Simulation summary

Ba₈SrIn₂ (space group No. 44) by r2SCAN => resistivity times mean free path along worst axis 171 ×10⁻¹⁶ Ω m², spin polarisation of current 82 %
Ti5InAl4 (space group P4/mmm) by r2SCAN => resistivity times mean free path along worst axis 37.7 ×10⁻¹⁶ Ω m²
Sc₃InO (space group No. 63) by r2SCAN => resistivity times mean free path along worst axis 58.1 ×10⁻¹⁶ Ω m²
NiAs-type TiSe (space group No. 194) by r2SCAN => resistivity times mean free path along worst axis 31.5 ×10⁻¹⁶ Ω m²